## Ti<sub>3</sub>VTe<sub>8</sub> (space group R-3m)
r²SCAN+rVV10 results
E<sub>hull</sub>: 37 meV/atom
atomisation energy per atom: 4.03 eV per atom
electronic density of states at the Fermi level N(E<sub>F</sub>): 0.44 per eV per atom
unenhanced Sommerfeld coefficient γ: 12.6 mJ/(mol K²)
density ρ: 6.03 g/cm^3
spin-orbit-corrected formation energy per atom: -0.720 eV per atom

## Ag<sub>5</sub>Se<sub>2</sub>F<sub>2</sub> (space group C2/m)
r2SCAN results
E<sub>hull</sub>: 9 meV/atom
atomisation energy per atom: 2.96 eV per atom
electronic density of states at the Fermi level N(E<sub>F</sub>): 0.14 per eV per atom
unenhanced Sommerfeld coefficient γ: 2.97 mJ/(mol K²)
density ρ: 7.10 g/cm^3

## TaWMo (space group P3m1)
r2SCAN results
E<sub>hull</sub>: 61 meV/atom
atomisation energy per atom: 7.29 eV per atom
electronic density of states at the Fermi level N(E<sub>F</sub>): 0.43 per eV per atom
unenhanced Sommerfeld coefficient γ: 3.03 mJ/(mol K²)
density ρ: 15.56 g/cm^3
spin-orbit-corrected formation energy per atom: -0.101 eV per atom

## Zr<sub>5</sub>Mn (space group C2/m)
r2SCAN results
E<sub>hull</sub>: 119 meV/atom
atomisation energy per atom: 5.20 eV per atom
electronic density of states at the Fermi level N(E<sub>F</sub>): 1.32 per eV per atom
unenhanced Sommerfeld coefficient γ: 18.72 mJ/(mol K²)
density ρ: 6.52 g/cm^3

## TiNiSi-type YPdAl
r2SCAN results
E<sub>hull</sub>: 0.0 meV/atom
atomisation energy per atom: 4.85 eV per atom
electronic density of states at the Fermi level N(E<sub>F</sub>): 0.44 per eV per atom
unenhanced Sommerfeld coefficient γ: 3.09 mJ/(mol K²)
density ρ: 6.21 g/cm^3

## Ga<sub>2</sub>GeTe<sub>4</sub> (space group I-42m)
r²SCAN+rVV10 results
E<sub>hull</sub>: 132 meV/atom
atomisation energy per atom: 3.04 eV per atom
electronic density of states at the Fermi level N(E<sub>F</sub>): 0.09 per eV per atom
unenhanced Sommerfeld coefficient γ: 1.47 mJ/(mol K²)
density ρ: 5.26 g/cm^3
spin-orbit-corrected formation energy per atom: -0.155 eV per atom

## ScNiGa (space group C2/m)
r2SCAN results
E<sub>hull</sub>: 54 meV/atom
atomisation energy per atom: 4.47 eV per atom
electronic density of states at the Fermi level N(E<sub>F</sub>): 0.61 per eV per atom
unenhanced Sommerfeld coefficient γ: 4.29 mJ/(mol K²)
density ρ: 6.12 g/cm^3

## Ba<sub>3</sub>Au<sub>3</sub>O (space group C2/m)
r2SCAN results
E<sub>hull</sub>: 70 meV/atom
atomisation energy per atom: 4.04 eV per atom
electronic density of states at the Fermi level N(E<sub>F</sub>): 0.62 per eV per atom
unenhanced Sommerfeld coefficient γ: 10.22 mJ/(mol K²)
density ρ: 7.94 g/cm^3
spin-orbit-corrected formation energy per atom: -1.271 eV per atom